When tetragonal UAsP (space group P4/nmm, tetragonal) is calculated with r²SCAN, the field gradient Vzz (As) is -24.6 ×10²¹ V/m², the field gradient's asymmetry (As) is 0.01, the quadrupole coupling size (As) is 185 MHz, the highest NQR line (As) is 92.5 MHz, the field gradient Vzz (P) is 1.92 ×10²¹ V/m² and the field gradient's asymmetry (P) is 0.83. When Fe2CoIr3 (space group Cmmm) is calculated with r²SCAN, the field gradient Vzz (Co) is -14.8 ×10²¹ V/m², the field gradient's asymmetry (Co) is 0.01, the quadrupole coupling size (Co) is 150 MHz and the highest NQR line (Co) is 32.1 MHz. When orthorhombic KTlAg2I4 (space group I222, orthorhombic) is calculated with r2SCAN+rVV10, the field gradient Vzz (K) is 0.57 ×10²¹ V/m², the field gradient's asymmetry (K) is 0.65, the quadrupole coupling size (K) is 0.834 MHz, the highest NQR line (K) is 0.445 MHz, the field gradient Vzz (Tl) is -2.84 ×10²¹ V/m² and the field gradient's asymmetry (Tl) is 0.23. We ran r2SCAN+U on Ba2Cu2SbO6 (space group C2/m) and found that its field gradient Vzz (Ba) is -2.74 ×10²¹ V/m², its field gradient's asymmetry (Ba) is 0.51, its quadrupole coupling size (Ba) is 15.6 MHz, its highest NQR line (Ba) is 8.15 MHz, its field gradient Vzz (Cu) is 7.03 ×10²¹ V/m² and its field gradient's asymmetry (Cu) is 0.32. We ran r2SCAN+U on monoclinic BaMn2TiSi2O10 (space group P2_1/m, monoclinic) and found that its field gradient Vzz (Ba) is -9.67 ×10²¹ V/m², its field gradient's asymmetry (Ba) is 0.38, its quadrupole coupling size (Ba) is 55.2 MHz, its highest NQR line (Ba) is 28.3 MHz, its field gradient Vzz (Ti) is 4.52 ×10²¹ V/m² and its field gradient's asymmetry (Ti) is 0.22. When monoclinic CsAcZnO3 (space group P2_1/m, monoclinic) is calculated with r²SCAN, the field gradient Vzz (Cs) is -8.23 ×10²¹ V/m², the field gradient's asymmetry (Cs) is 0.41, the quadrupole coupling size (Cs) is 0.683 MHz, the highest NQR line (Cs) is 0.144 MHz, the field gradient Vzz (Zn) is -10.5 ×10²¹ V/m² and the field gradient's asymmetry (Zn) is 0.71. We ran r²SCAN on MgAuZn4 (space group Cmcm) and found that its field gradient Vzz (Mg) is -1.06 ×10²¹ V/m², its field gradient's asymmetry (Mg) is 0.98, its quadrupole coupling size (Mg) is 5.08 MHz and its highest NQR line (Mg) is 1.35 MHz. When hexagonal Nb5N6 (space group P6_3/mcm, hexagonal) is calculated with r²SCAN, the field gradient Vzz (N) is 0.81 ×10²¹ V/m², the field gradient's asymmetry (N) is 0.64, the quadrupole coupling size (N) is 0.400 MHz and the highest NQR line (N) is 0.364 MHz. When C18H13Br2Cl (space group C2) is calculated with r2SCAN+rVV10, the field gradient Vzz (Cl) is 34.8 ×10²¹ V/m², the field gradient's asymmetry (Cl) is 0.13, the quadrupole coupling size (Cl) is 68.7 MHz and the highest NQR line (Cl) is 34.4 MHz. When Ta4CoSi (space group I422) is calculated with r²SCAN, the field gradient Vzz (Ta) is -11.2 ×10²¹ V/m², the field gradient's asymmetry (Ta) is 0.14, the quadrupole coupling size (Ta) is 859 MHz, the highest NQR line (Ta) is 184 MHz, the field gradient Vzz (Co) is 1.75 ×10²¹ V/m² and the field gradient's asymmetry (Co) is 0.00. When tetragonal PdTeI (space group P4_2/mmc, tetragonal) is calculated with r2SCAN+rVV10, the field gradient Vzz (Te) is 5.45 ×10²¹ V/m², the field gradient's asymmetry (Te) is 0.60, the field gradient Vzz (I) is -43.2 ×10²¹ V/m², the field gradient's asymmetry (I) is 0.30, the quadrupole coupling size (I) is 718 MHz and the highest NQR line (I) is 212 MHz. We ran r2SCAN+rVV10 on monoclinic UBr2F2 (space group C2/m, monoclinic) and found that its field gradient Vzz (F) is 3.49 ×10²¹ V/m² and its field gradient's asymmetry (F) is 0.09. When tetragonal VNiIr2 (space group P4/mmm, tetragonal) is calculated with r²SCAN, the field gradient Vzz (V) is -1.81 ×10²¹ V/m², the field gradient's asymmetry (V) is 0.00, the quadrupole coupling size (V) is 2.28 MHz, the highest NQR line (V) is 0.488 MHz, the field gradient Vzz (Ni) is -0.60 ×10²¹ V/m² and the field gradient's asymmetry (Ni) is 0.00. When orthorhombic PbS2O3 (space group Pbca, orthorhombic) is calculated with r2SCAN+rVV10, the field gradient Vzz (Pb) is -9.22 ×10²¹ V/m² and the field gradient's asymmetry (Pb) is 0.54. We ran r2SCAN+rVV10 on triclinic C3H14FGe2InN2O7 (space group P-1, triclinic) and found that its field gradient Vzz (In) is 5.30 ×10²¹ V/m², its field gradient's asymmetry (In) is 0.69, its quadrupole coupling size (In) is 98.9 MHz, its highest NQR line (In) is 15.8 MHz, its field gradient Vzz (F) is 14.6 ×10²¹ V/m² and its field gradient's asymmetry (F) is 0.03. We ran r²SCAN on orthorhombic YSc3Ni2 (space group Pmc2_1, orthorhombic) and found that its field gradient Vzz (Y) is 5.03 ×10²¹ V/m² and its field gradient's asymmetry (Y) is 0.94. We ran r²SCAN on hexagonal Y3Rh2In3 (space group P-62m, hexagonal) and found that its field gradient Vzz (Y) is 6.46 ×10²¹ V/m², its field gradient's asymmetry (Y) is 0.28, its field gradient Vzz (Rh) is 12.2 ×10²¹ V/m², its field gradient's asymmetry (Rh) is 0.00, its field gradient Vzz (In) is -10.2 ×10²¹ V/m² and its field gradient's asymmetry (In) is 0.69. We ran r2SCAN+rVV10 on K3NpSn2Se6 (space group C2/m) and found that its field gradient Vzz (Sn) is -0.57 ×10²¹ V/m² and its field gradient's asymmetry (Sn) is 0.14. We ran r2SCAN+rVV10 on C17H14AgClN2O5 (space group P21/m) and found that its field gradient Vzz (Cl) is 0.30 ×10²¹ V/m², its field gradient's asymmetry (Cl) is 0.56, its quadrupole coupling size (Cl) is 0.590 MHz and its highest NQR line (Cl) is 0.310 MHz. We ran r2SCAN+rVV10 on Sr2CaBi2 (space group Ibam) and found that its field gradient Vzz (Sr) is -4.11 ×10²¹ V/m², its field gradient's asymmetry (Sr) is 0.51, its quadrupole coupling size (Sr) is 30.3 MHz, its highest NQR line (Sr) is 4.95 MHz, its field gradient Vzz (Ca) is 1.89 ×10²¹ V/m² and its field gradient's asymmetry (Ca) is 0.82. When trigonal Ca3Se2S (space group P-3m1, trigonal) is calculated with r2SCAN+rVV10, the field gradient Vzz (Se) is 1.02 ×10²¹ V/m², the field gradient's asymmetry (Se) is 0.00, the field gradient Vzz (S) is -0.87 ×10²¹ V/m², the field gradient's asymmetry (S) is 0.00, the quadrupole coupling size (S) is 1.46 MHz and the highest NQR line (S) is 0.731 MHz. We ran r²SCAN on orthorhombic SrSc4O6 (space group Cmcm, orthorhombic) and found that its field gradient Vzz (Sr) is 4.56 ×10²¹ V/m², its field gradient's asymmetry (Sr) is 0.90, its quadrupole coupling size (Sr) is 33.6 MHz and its highest NQR line (Sr) is 5.22 MHz. When orthorhombic TiRhGe (space group Pnma, orthorhombic) is calculated with r²SCAN, the field gradient Vzz (Ti) is -1.73 ×10²¹ V/m², the field gradient's asymmetry (Ti) is 0.37, the quadrupole coupling size (Ti) is 10.3 MHz, the highest NQR line (Ti) is 2.18 MHz, the field gradient Vzz (Rh) is -2.47 ×10²¹ V/m² and the field gradient's asymmetry (Rh) is 0.82. When hexagonal TiNbGeC (space group P-6m2, hexagonal) is calculated with r²SCAN, the field gradient Vzz (Ti) is 0.93 ×10²¹ V/m², the field gradient's asymmetry (Ti) is 0.00, the quadrupole coupling size (Ti) is 5.58 MHz, the highest NQR line (Ti) is 1.20 MHz, the field gradient Vzz (Nb) is 1.73 ×10²¹ V/m² and the field gradient's asymmetry (Nb) is 0.00. When tetragonal V4Ru5Si (space group P4/mmm, tetragonal) is calculated with r²SCAN, the field gradient Vzz (Si) is -1.82 ×10²¹ V/m² and the field gradient's asymmetry (Si) is 0.00. We ran r2SCAN+U on LaNiF5 (space group C2/c) and found that its field gradient Vzz (La) is -7.28 ×10²¹ V/m², its field gradient's asymmetry (La) is 0.30, its quadrupole coupling size (La) is 36.3 MHz, its highest NQR line (La) is 7.70 MHz, its field gradient Vzz (Ni) is -4.63 ×10²¹ V/m² and its field gradient's asymmetry (Ni) is 0.19. We ran r²SCAN on orthorhombic FeNiIr (space group Imm2, orthorhombic) and found that its field gradient Vzz (Fe) is -2.78 ×10²¹ V/m², its field gradient's asymmetry (Fe) is 0.94, its field gradient Vzz (Ni) is -2.29 ×10²¹ V/m², its field gradient's asymmetry (Ni) is 0.42, its quadrupole coupling size (Ni) is 8.95 MHz and its highest NQR line (Ni) is 4.60 MHz. We ran r2SCAN+rVV10 on C8H5F3N2O (space group P-1) and found that its field gradient Vzz (O) is -13.0 ×10²¹ V/m², its field gradient's asymmetry (O) is 0.63, its quadrupole coupling size (O) is 8.07 MHz and its highest NQR line (O) is 2.27 MHz. When cubic MoSeI (space group F-43m, cubic) is calculated with r²SCAN, the field gradient Vzz (Mo) is 0.82 ×10²¹ V/m², the field gradient's asymmetry (Mo) is 0.00, the quadrupole coupling size (Mo) is 0.434 MHz, the highest NQR line (Mo) is 0.130 MHz, the field gradient Vzz (Se) is -6.99 ×10²¹ V/m² and the field gradient's asymmetry (Se) is 0.00. When InWO2 (space group C2/m) is calculated with r2SCAN+U, the field gradient Vzz (O) is -1.54 ×10²¹ V/m², the field gradient's asymmetry (O) is 0.80, the quadrupole coupling size (O) is 0.950 MHz and the highest NQR line (O) is 0.260 MHz. We ran r²SCAN on PbZr(PO4)2 (space group C2/m) and found that its field gradient Vzz (P) is -3.15 ×10²¹ V/m² and its field gradient's asymmetry (P) is 0.00. When tetragonal Ag2ZnO4 (space group I4_1/a, tetragonal) is calculated with r²SCAN, the field gradient Vzz (Ag) is 4.67 ×10²¹ V/m², the field gradient's asymmetry (Ag) is 0.31, the field gradient Vzz (Zn) is 9.73 ×10²¹ V/m², the field gradient's asymmetry (Zn) is 0.00, the quadrupole coupling size (Zn) is 28.7 MHz and the highest NQR line (Zn) is 8.61 MHz.